Formula & Symmetry & Method & Remark & Result \\
\hline
In2Sc5YN8 & R3m, #160 & r2SCAN & - & unit cell volume (hexagonal axes) 580.2 Å³; number of formula units Z 3 \\
Sn3Pd8Ca3 & Pm-3m, #221 & r2SCAN & - & unit-cell volume 297.1 Å³; number of atoms in the cell 14 \\
Cs4Al2O6 & C2/m, #12 & r2SCAN0 & - & volume of the conventional unit cell 513.6 Å³; number of formula units Z 2 \\
Pt3Pd2 & I4/mmm, #139 & PBE & - & unit cell volume (10 atoms) 154.7 Å³ \\
CrPbF6 & I4/m, #87 & MACE-MPA-0 (machine-learned potential) & doubtful & cell volume V 331.8 Å³; number of atoms in the cell 16 \\
Nb3TaS4Se4 & P3m1, #156 & PBE+D3(BJ) & - & unit-cell volume (12 atoms) 239.8 Å³ \\
GeGaBiSe & P3m1, #156 & rev-vdW-DF2 & - & volume of the unit cell (4 atoms) 113.3 Å³ \\
Ga6PAs5 & P3m1, #156 & GFN1-xTB (tight binding) & - & volume of the conventional unit cell 285.6 Å³; number of atoms in the cell 12 \\
Li2FrAs & Pmmn, #59 & PET-MAD-S 1.6 (machine-learned potential) & - & unit cell volume (Z = 2) 220.5 Å³ \\
MgBa2S2Cl2 & I4/mmm, #139 & PET-OMat-S+D3(BJ) (machine-learned potential) & - & unit cell volume (14 atoms) 383.9 Å³ \\
Rh3Ru & P4/mmm, #123 & PET-OMat-S (machine-learned potential) & - & unit cell volume 55.86 Å³; number of formula units Z 1 \\
Sn4Ca2SeS5 & Cmmm, #65 & mBEEF & - & cell volume 601.2 Å³; number of formula units Z 2 \\
YPtZn & I4mm & PET-MAD-S 1.6 (machine-learned potential) & - & volume of the unit cell (Z = 2) 114.5 Å³; volume per atom 19.08 Å³ \\
Ge3I4Br2 & P-3m1 & r2SCAN+D4 & - & unit cell volume (Z = 1) 306.8 Å³ \\
BiSr3Br3 & Pm-3m, #221 & r2SCAN+rVV10 & - & conventional cell volume 266.1 Å³; number of atoms in the cell 7; volume per atom 38.02 Å³ \\
SbB7N8 & Amm2 & rev-vdW-DF2 & - & volume of the unit cell 325.8 Å³; number of atoms in the cell 32 \\
Li2AuGa & F-43m & optB88-vdW & - & unit cell volume 242.6 Å³; number of formula units Z 4 \\
GaMoSi & Cmcm, #63 & r2SCAN & - & unit cell volume (Z = 4) 172.4 Å³ \\
Sb6SeTe8 & Cm, #8 & PET-OMat-S+D3(BJ) (machine-learned potential) & - & volume of the unit cell 934.3 Å³; number of formula units Z 2 \\
Bi2SnBa2 & C2/m, #12 & PET-OMat-S+D3(BJ) (machine-learned potential) & - & unit-cell volume (20 atoms) 774.2 Å³; volume per atom 38.71 Å³ \\
TaLi3O4 & C2/m, #12 & r2SCAN+rVV10 & - & volume of the conventional unit cell (Z = 4) 339.2 Å³ \\
ZrO2 & P42/nmc & rigid-ion Morse (force field) & doubtful & cell volume V (Z = 2) 66.05 Å³ \\
NbTiHfN3 & I4mm, #107 & PBE & - & unit-cell volume 129.9 Å³; number of formula units Z 2; volume per atom 10.82 Å³ \\
ThNa2K2O4 & C2/m, #12 & PBEsol & - & cell volume (18 atoms) 330.9 Å³; volume per atom 18.38 Å³ \\
AlNi3 & Pmmn, #59 & PET-MAD-S 1.6 (machine-learned potential) & - & volume of the unit cell (Z = 2) 87.80 Å³; volume per atom 10.98 Å³ \\
rock-salt NaCl & - & LDA & - & conventional cell volume (Z = 4) 166.0 Å³ \\
SnPbSSe & P4/mmm, #123 & r2SCAN & - & unit cell volume 108.5 Å³; number of atoms in the cell 4 \\
VGdO4 & P4/nbm, #125 & PBEsol & - & unit cell volume (12 atoms) 142.2 Å³ \\
Nd2S3 & P-3m1 & SevenNet-0 (machine-learned potential) & - & unit cell volume (5 atoms) 127.9 Å³ \\
Al2Cu2Co3 & R3m, #160 & EAM (force field) & - & volume of the conventional unit cell (hexagonal axes) 267.4 Å³; number of atoms in the cell 21 \\
WNb & P21/m, #11 & PBE & - & cell volume V (4 atoms) 67.77 Å³; volume per atom 16.94 Å³ \\
Ta2Lu4ScYO14 & C2/m, #12 & HSE06 & - & conventional cell volume 553.4 Å³; number of atoms in the cell 44; volume per atom 12.58 Å³ \\